Computed values

compound	symmetry	theory	result
Tl3LaY2S6	C2/m, #12	r2SCAN+rVV10	volume of the unit cell 642.7 Å³; number of atoms in the cell 24
Li2AgAuP4	P1, #1	DFT-PBEsol	volume of the unit cell 136.4 Å³; number of formula units Z 1; volume per atom 17.05 Å³
indium monotelluride	P6_3/mmc, #194	PBE+D3(BJ)	volume of the unit cell (4 atoms) 119.4 Å³
PbCdSnS3	Imm2, #44	PET-OMat-S (machine-learned potential)	unit-cell volume (Z = 2) 293.0 Å³; volume per atom 24.42 Å³
double perovskite Ba2LuBiO6	-	DFT-PBE	cell volume 639.2 Å³; number of formula units Z 4
GaHSe	P4_2/mmc, #131	DFT-r2SCAN	cell volume V 95.40 Å³; number of atoms in the cell 6
Ti3MnB4	Pmmm, #47	DFT-r2SCAN	unit-cell volume (Z = 1) 77.84 Å³; volume per atom 9.730 Å³
SrPb3Ti2O8	Amm2, #38	DFT-r2SCAN	unit cell volume 390.7 Å³; number of atoms in the cell 28; volume per atom 13.95 Å³
L12 TaCo3	Pm-3m	SCAN	unit cell volume 45.98 Å³; number of formula units Z 1; volume per atom 11.50 Å³
BaZn3V2O8(OH)2	R-3m	DFT-r2SCAN	volume of the conventional unit cell (hexagonal axes, 54 atoms) 639.9 Å³
Ca4HfPtO8	P2/m, #10	MACE-MPA-0 (machine-learned potential)	unit cell volume (Z = 1) 184.0 Å³
ArTiH2Se4	Pmn2_1, #31	r2SCAN+D4	unit-cell volume 357.4 Å³; number of atoms in the cell 16; volume per atom 22.34 Å³
La5Al3Ti3O18	C2/m, #12	DFT-HSE06	unit cell volume (116 atoms) 1344 Å³
CaYIr2Al	Imm2, #44	DFT-r2SCAN	conventional cell volume (10 atoms) 201.8 Å³; volume per atom 20.18 Å³
KHg2BSe2S2	Pmn2_1, #31	SevenNet-l3i5 (machine-learned potential)	volume of the conventional unit cell (Z = 2) 400.6 Å³
In2GaP3	I-4m2, #119	PET-OMAD-S (machine-learned potential)	unit cell volume 282.8 Å³; number of formula units Z 2; volume per atom 23.57 Å³
SnGeTe2	Cm, #8	rSCAN	volume of the conventional unit cell 244.8 Å³; number of formula units Z 2; volume per atom 30.60 Å³
ordered Hf0.5ZrTi0.5N	Pm, #6	optB88-vdW	unit-cell volume (6 atoms) 90.02 Å³
Sr2AgPdAu8	P-6m2, #187	DFT-PBEsol	volume of the unit cell (12 atoms) 244.2 Å³
In2AlSb2As	P3m1, #156	SevenNet-0 (machine-learned potential)	cell volume V 191.9 Å³; number of formula units Z 1
ordered In0.25Al0.75P0.75As0.25	Pm, #6	DFT-PBEsol	conventional cell volume 177.5 Å³; number of atoms in the cell 8
ZnIn2Se2S2	F-43m, #216	DFT-r2SCAN	volume of the unit cell (Z = 8) 1301 Å³
BaAu2SnS4	C2221	DFT-PBE	volume of the conventional unit cell (32 atoms) 859.2 Å³; volume per atom 26.85 Å³
LiAc2AgAs2Te	R3m, #160	r2SCAN+rVV10	unit cell volume (hexagonal axes, Z = 3) 600.2 Å³